Mg6Rh2Au (P-3m1) was studied in r2SCAN, where its energy above the hull (EAH) equals 65 meV per atom, its cohesive energy equals 3.12 eV/atom, its DOS at EF equals 0.45 per eV per atom, its band-structure Sommerfeld coefficient γ_band equals 9.54 mJ/(mol K²), its calculated density equals 5.92 g/cm3 and its formation energy with SOC equals -0.394 eV/atom.
Within r2SCAN, Mg4IrAg2 (R-3m) is found to have an energy above the hull (EAH) of 73 meV per atom, a cohesive energy of 3.02 eV/atom, a DOS at EF of 0.42 per eV per atom, a band-structure Sommerfeld coefficient γ_band of 6.86 mJ/(mol K²), a calculated density of 6.41 g/cm3 and a formation energy with SOC of -0.200 eV/atom.
Within r2SCAN, CaLaIrGe2 (C2/m) is found to have an energy above the hull (EAH) of 56 meV per atom, a cohesive energy of 5.00 eV/atom, a DOS at EF of 0.48 per eV per atom, a band-structure Sommerfeld coefficient γ_band of 5.70 mJ/(mol K²), a calculated density of 7.53 g/cm3 and a formation energy with SOC of -0.821 eV/atom.
Within r2SCAN, Fe2HfSb (P6_3/mmc) is found to have an energy above the hull (EAH) of 193 meV per atom, a cohesive energy of 4.68 eV/atom, a DOS at EF of 0.55 per eV per atom, a band-structure Sommerfeld coefficient γ_band of 5.20 mJ/(mol K²), a calculated density of 10.48 g/cm3 and a formation energy with SOC of -0.118 eV/atom.
Zr3FeIr2 (Cmmm) was studied in r2SCAN, where its energy above the hull (EAH) equals 78 meV per atom, its cohesive energy equals 6.65 eV/atom, its DOS at EF equals 0.65 per eV per atom, its band-structure Sommerfeld coefficient γ_band equals 9.18 mJ/(mol K²), its calculated density equals 11.33 g/cm3 and its formation energy with SOC equals -0.646 eV/atom.
Within r2SCAN, YRuRhB2 (I-4m2) is found to have an energy above the hull (EAH) of 39 meV per atom, a cohesive energy of 6.33 eV/atom, a DOS at EF of 0.13 per eV per atom, a band-structure Sommerfeld coefficient γ_band of 1.55 mJ/(mol K²) and a calculated density of 7.37 g/cm3.
Co6Ga5 (C2/m) was studied in r2SCAN, where its energy above the hull (EAH) equals 47 meV per atom, its cohesive energy equals 3.99 eV/atom, its DOS at EF equals 0.31 per eV per atom, its band-structure Sommerfeld coefficient γ_band equals 8.0 mJ/(mol K²) and its calculated density equals 8.47 g/cm3.
ScIr3Si7 (R-3c) was studied in r2SCAN, where its energy above the hull (EAH) equals 0.0 meV per atom, its cohesive energy equals 5.99 eV/atom, its DOS at EF equals 0.04 per eV per atom, its band-structure Sommerfeld coefficient γ_band equals 1.0 mJ/(mol K²), its calculated density equals 8.36 g/cm3 and its formation energy with SOC equals -0.706 eV/atom. As measured, ScIr3Si7 (R-3c) has a density of 8.403 g/cm³ (from lattice constants, X-ray diffraction).
MnIr2Zn (Fm-3m) was studied in r2SCAN, where its energy above the hull (EAH) equals 15 meV per atom, its cohesive energy equals 5.08 eV/atom, its DOS at EF equals 0.53 per eV per atom, its band-structure Sommerfeld coefficient γ_band equals 5.00 mJ/(mol K²), its calculated density equals 15.43 g/cm3 and its formation energy with SOC equals -0.325 eV/atom.
Within r2SCAN, MnNi6Pt12 (R-3) is found to have an energy above the hull (EAH) of 50 meV per atom, a cohesive energy of 5.39 eV/atom, a DOS at EF of 0.93 per eV per atom, a band-structure Sommerfeld coefficient γ_band of 41.8 mJ/(mol K²), a calculated density of 17.19 g/cm3 and a formation energy with SOC of -0.149 eV/atom.
Within r2SCAN, Cu15Au4Ge (P4/mmm) is found to have an energy above the hull (EAH) of 10 meV per atom, a cohesive energy of 3.82 eV/atom, a DOS at EF of 0.32 per eV per atom, a band-structure Sommerfeld coefficient γ_band of 15.2 mJ/(mol K²), a calculated density of 11.67 g/cm3 and a formation energy with SOC of -0.033 eV/atom.
Within r2SCAN, CaPtIn5 (P4/mmm) is found to have an energy above the hull (EAH) of 16 meV per atom, a cohesive energy of 3.32 eV/atom, a DOS at EF of 0.33 per eV per atom, a band-structure Sommerfeld coefficient γ_band of 5.46 mJ/(mol K²), a calculated density of 8.08 g/cm3 and a formation energy with SOC of -0.497 eV/atom.
Within r2SCAN, C14 MgCo2 (P6_3/mmc) is found to have an energy above the hull (EAH) of 24 meV per atom, a cohesive energy of 3.70 eV/atom, a DOS at EF of 0.78 per eV per atom, a band-structure Sommerfeld coefficient γ_band of 5.52 mJ/(mol K²) and a calculated density of 5.96 g/cm3.
YSc12In3 (P4/mmm) was studied in r2SCAN, where its energy above the hull (EAH) equals 54 meV per atom, its cohesive energy equals 3.96 eV/atom, its DOS at EF equals 0.75 per eV per atom, its band-structure Sommerfeld coefficient γ_band equals 28.5 mJ/(mol K²) and its calculated density equals 4.18 g/cm3.
Within r2SCAN, Y3Mg5 (Cmmm) is found to have an energy above the hull (EAH) of 22 meV per atom, a cohesive energy of 2.70 eV/atom, a DOS at EF of 0.69 per eV per atom, a band-structure Sommerfeld coefficient γ_band of 13.04 mJ/(mol K²) and a calculated density of 3.04 g/cm3.
Within r2SCAN, Y8CoIr2 (C2/m) is found to have an energy above the hull (EAH) of 90 meV per atom, a cohesive energy of 5.09 eV/atom, a DOS at EF of 0.87 per eV per atom, a band-structure Sommerfeld coefficient γ_band of 22.4 mJ/(mol K²), a calculated density of 6.15 g/cm3 and a formation energy with SOC of -0.359 eV/atom.
BaSrIrCu (R3m) was studied in r²SCAN+rVV10, where its energy above the hull (EAH) equals 27 meV per atom, its cohesive energy equals 4.13 eV/atom, its DOS at EF equals 0.39 per eV per atom, its band-structure Sommerfeld coefficient γ_band equals 3.64 mJ/(mol K²), its calculated density equals 6.18 g/cm3 and its formation energy with SOC equals -0.139 eV/atom.
Within r2SCAN, Ta6NbPt (Amm2) is found to have an energy above the hull (EAH) of 65 meV per atom, a cohesive energy of 7.67 eV/atom, a DOS at EF of 0.81 per eV per atom, a band-structure Sommerfeld coefficient γ_band of 15.28 mJ/(mol K²), a calculated density of 16.31 g/cm3 and a formation energy with SOC of -0.199 eV/atom.
Sc2Pd3In (P-3m1) was studied in r2SCAN, where its energy above the hull (EAH) equals 3 meV per atom, its cohesive energy equals 4.68 eV/atom, its DOS at EF equals 0.55 per eV per atom, its band-structure Sommerfeld coefficient γ_band equals 7.74 mJ/(mol K²) and its calculated density equals 8.25 g/cm3.
ordered YMg0.5Zn1.5Pt2 (P-4m2) was studied in r2SCAN, where its energy above the hull (EAH) equals 73 meV per atom, its cohesive energy equals 4.58 eV/atom, its DOS at EF equals 0.43 per eV per atom, its band-structure Sommerfeld coefficient γ_band equals 5.10 mJ/(mol K²), its calculated density equals 10.67 g/cm3 and its formation energy with SOC equals -0.852 eV/atom.
La3Ir (Pnma) was studied in r2SCAN, where its energy above the hull (EAH) equals 0.0 meV per atom, its cohesive energy equals 5.26 eV/atom, its DOS at EF equals 0.98 per eV per atom, its band-structure Sommerfeld coefficient γ_band equals 9.24 mJ/(mol K²), its calculated density equals 7.94 g/cm3 and its formation energy with SOC equals -0.523 eV/atom.
Within r2SCAN, Pd8Se (P-62m) is found to have an energy above the hull (EAH) of 122 meV per atom, a cohesive energy of 3.90 eV/atom, a DOS at EF of 1.11 per eV per atom, a band-structure Sommerfeld coefficient γ_band of 23.49 mJ/(mol K²) and a calculated density of 11.18 g/cm3.
HfZrSnC (P-6m2) was studied in r2SCAN, where its energy above the hull (EAH) equals 8 meV per atom, its cohesive energy equals 6.59 eV/atom, its DOS at EF equals 0.39 per eV per atom, its band-structure Sommerfeld coefficient γ_band equals 3.64 mJ/(mol K²), its calculated density equals 9.39 g/cm3 and its formation energy with SOC equals -0.858 eV/atom.
Within r2SCAN, Mg5Pd6Sn (Cmmm) is found to have an energy above the hull (EAH) of 3 meV per atom, a cohesive energy of 3.74 eV/atom, a DOS at EF of 0.36 per eV per atom, a band-structure Sommerfeld coefficient γ_band of 10.1 mJ/(mol K²), a calculated density of 7.57 g/cm3 and a formation energy with SOC of -0.698 eV/atom.